{"compound": "Ru-Ir compound Ru3Ir", "space_group": "Pmm2", "method": "r2SCAN", "4d orbital population per Ru atom (occupied states)": 7.1, "occupied Ru 4d band centre relative to E_F [eV]": -3.39, "5d orbital population per Ir atom (occupied states)": 7.8, "occupied Ir 5d band centre relative to E_F [eV]": -4.14}
{"compound": "tantalum niobium phosphide TaNb2P5", "space_group": "Cmc2_1", "method": "PET-OMat-S (machine-learned potential)", "lowest q = 0 optical phonon frequency ν_opt (minus sign if imaginary) [cm^-1]": 23.02}
{"compound": "barium nickel tantalate (Ba3NiTa2O9)", "space_group": "P-3m1", "method": "r²SCAN+D3", "ΔE_f [eV atom⁻¹]": -3.1}
{"compound": "titanium tellurite (TiTe3O8)", "space_group": "Ia-3", "method": "r²SCAN shifted to the HSE06 gap", "static index of refraction (electronic only)": 2.20, "high-frequency dielectric constant": 4.83, "index of refraction n for 589 nm light": 2.28, "Abbe no.": 20, "threshold energy for direct absorption of 1 per micrometer [eV]": 4.15, "calculated absorption edge offset above E_g [eV]": 0.02, "experiment": "refractive index = 2.34 (winstanleyite, at 589 nm)"}